First-principles data

We ran DFT-r2SCAN on Au<sub>3</sub>Ni<sub>5</sub> in I-4m2 (remark: doubtful) and found that its unit cell volume is 211.1 Å³ and its number of atoms in the cell is 16. When Na<sub>2</sub>YF<sub>6</sub> in P-62m is calculated with DFT-r2SCAN, the unit cell volume is 109.1 Å³ and the number of formula units Z is 1.